Computed values

La11YRu36Si23C (Amm2) / r2SCAN meta-GGA / cell volume V 2372 Å³ / number of atoms in the cell 144 / volume per atom 16.47 Å³
ZnVN2 (R-3m, No. 166) / TM / volume of the unit cell (hexagonal axes) 111.4 Å³ / number of atoms in the cell 12
NbOCl2F (P-421m, No. 113) / r2SCAN+rVV10 / unit cell volume (Z = 4) 437.6 Å³
Ba3ZrRu2O9 (P63/mmc) / r2SCAN meta-GGA / unit-cell volume 417.0 Å³ / number of formula units Z 2
ordered Mg0.5Zn0.5O (Cmmm, No. 65) / DFT (PBE) / unit cell volume (16 atoms) 204.8 Å³
OsTeSe (P2/m, No. 10) / r2SCAN meta-GGA / unit cell volume 126.9 Å³ / number of atoms in the cell 6
SnGeC6 (P63mc, No. 186) / DFT (PBEsol) / unit cell volume 368.6 Å³ / number of formula units Z 2 / volume per atom 23.04 Å³
ZnCdV2O7 (C2, No. 5) / DFT (PBEsol) / volume of the conventional unit cell 284.8 Å³ / number of atoms in the cell 22
Zr2CS MAX phase / PET-OMat-S (machine-learned potential) / unit cell volume 124.2 Å³ / number of atoms in the cell 8 / volume per atom 15.52 Å³
Y2ScAuO (P4/mmm, No. 123) / r2SCAN meta-GGA / unit-cell volume 96.75 Å³ / number of atoms in the cell 5
Ta3SnS6 (P63/mcm) / MACE-MPA-0 (machine-learned potential) / unit cell volume 432.8 Å³ / number of formula units Z 2 / volume per atom 21.64 Å³
LiLuC (F-43m, No. 216) / PET-OMAD-S+D3(BJ) (machine-learned potential) / unit-cell volume (12 atoms) 157.2 Å³
ZrCuSi2 (P4/nmm, No. 129) / PET-MAD-S 1.6 (machine-learned potential) / unit cell volume 123.9 Å³ / number of atoms in the cell 8
InGaPAs (Pmm2) / DFT (PBE) / unit cell volume 100.1 Å³ / number of formula units Z 1 / volume per atom 25.03 Å³
HfZrTi2O8 (P2) / DFT (PBE) / volume of the unit cell 139.1 Å³ / number of formula units Z 1
SrMn7N10 (Pc, No. 7) / r2SCAN meta-GGA / volume of the unit cell 484.6 Å³ / number of atoms in the cell 36